DFT results

At the SevenNet-0 (machine-learned potential) level, BaAlGeF (space group No. 129) shows a conventional cell volume of 182.4 Å³ and a number of formula units Z of 2.
At the DFT-r2SCAN level, Li2CaSiO4 (lithium calcium silicate) (space group No. 8) shows a conventional cell volume of 505.9 Å³ and a number of formula units Z of 6.
At the AM05 level, cubic CaSiO3 perovskite (space group Pm-3m) shows a conventional cell volume of 45.68 Å³ and a number of atoms in the cell of 5.
At the DFT-PBEsol level, the Y-Ni-Sn-Al compound YNi4SnAl2 (space group No. 166) shows a conventional cell volume (hexagonal axes) of 365.5 Å³, a number of atoms in the cell of 24 and a volume per atom of 15.23 Å³.
According to r2SCAN+rVV10, Cd2Se3S (space group P21) has a conventional cell volume of 282.5 Å³ and a number of atoms in the cell of 12.
According to EAM (force field), the Pt-Ni-Cu compound PtNiCu2 (space group No. 160) has a conventional cell volume (hexagonal axes) of 146.3 Å³ and a number of atoms in the cell of 12.
At the DFT-PBEsol level, Ti2Fe4AlSiH (space group Pmmm) shows a conventional cell volume (9 atoms) of 94.50 Å³.
At the DFT-r2SCAN level, the Pd-Al-Sn compound Pd2AlSn (space group No. 123) shows a conventional cell volume (4 atoms) of 65.44 Å³.
At the DFT-r2SCAN level, the Sr-Zn-Ga compound Sr3Zn4Ga4 (space group No. 71) shows a conventional cell volume of 502.0 Å³ and a number of formula units Z of 2.
According to DFT-PBE, Si2GeO6 (space group No. 5) has a conventional cell volume (18 atoms) of 245.8 Å³.
According to DFT-PBEsol, wurtzite beryllium selenide has a conventional cell volume of 67.64 Å³ and a number of atoms in the cell of 4.
At the r2SCAN+rVV10 level, Mg8O7F2 (space group No. 2) shows a conventional cell volume (Z = 1) of 168.5 Å³ and a volume per atom of 9.910 Å³.
At the r2SCAN+U level, Ti2O3F (space group No. 58) shows a conventional cell volume (Z = 2) of 127.0 Å³.
According to DFT-PBEsol, the W-Mo compound W5Mo (space group No. 65) has a conventional cell volume (12 atoms) of 187.9 Å³.
According to DFT-r2SCAN, melilite-type Dy2Be2GeO7 has a conventional cell volume of 261.4 Å³, a number of atoms in the cell of 24 and a volume per atom of 10.89 Å³.
At the r2SCAN+rVV10 level, Sn2P2Se6 (space group P21/c) shows a conventional cell volume (20 atoms) of 516.8 Å³.
According to SevenNet-0 (machine-learned potential), the thorium germanide Th2Ge (space group No. 140) has a conventional cell volume (12 atoms) of 335.8 Å³.
According to PET-OMat-S (machine-learned potential), KAlMo2O8 (potassium aluminum molybdate) (space group No. 164) has a conventional cell volume of 199.7 Å³ and a number of atoms in the cell of 12.
According to DFT-PBEsol, the Rh-Cu compound RhCu (space group No. 65) has a conventional cell volume of 51.70 Å³, a number of atoms in the cell of 4 and a volume per atom of 12.93 Å³.
According to DFT-HSE06, Ge3ZnS4 (space group R-3m) has a conventional cell volume (hexagonal axes, 24 atoms) of 452.9 Å³ and a volume per atom of 18.87 Å³.
At the HSE06+D3 level, Dy3AlS6 (space group Cmc21) shows a conventional cell volume of 866.0 Å³ and a number of atoms in the cell of 40.
At the HISS level, In4Al2NP5 (space group No. 6) shows a conventional cell volume of 259.3 Å³ and a number of formula units Z of 1.
According to SevenNet-0 (machine-learned potential), FeSi-type cobalt monosilicide has a conventional cell volume (8 atoms) of 87.16 Å³ and a volume per atom of 10.90 Å³.
According to HSE06+D3(BJ), TiMo2S3Se3 (space group No. 8) has a conventional cell volume of 325.7 Å³ and a number of atoms in the cell of 18.
According to r2SCAN+SOC, MgLa3N (space group Pmmm) has a conventional cell volume (5 atoms) of 140.8 Å³.
According to PET-OMat-S (machine-learned potential), the hafnium germanide Hf5Ge3 (space group No. 193) has a conventional cell volume of 307.3 Å³, a number of atoms in the cell of 16 and a volume per atom of 19.20 Å³.
According to PET-OMat-S (machine-learned potential), Sr4GeSeI2 (space group No. 10) has a conventional cell volume of 299.6 Å³ and a number of atoms in the cell of 8.
At the r2SCAN+D4+SOC level, φ-AgIn2 (space group I4/mcm) shows a conventional cell volume (12 atoms) of 264.9 Å³.
According to MACE-MPA-0 (machine-learned potential), Gd4O4SeS (space group No. 12) has a conventional cell volume (Z = 2) of 355.8 Å³.
At the SevenNet-l3i5 (machine-learned potential) level, the Ta-Ni-Pd-Al compound Ta2NiPdAl2 (space group No. 12) shows a conventional cell volume (Z = 2) of 181.3 Å³.
According to DFT-r2SCAN, the lanthanum iridium copper germanide La2IrCuGe4 (space group No. 38) has a conventional cell volume of 328.5 Å³ and a number of atoms in the cell of 16.
At the DFT (LDA) level, 3R-tungsten diselenide shows a conventional cell volume (hexagonal axes, Z = 3) of 176.0 Å³.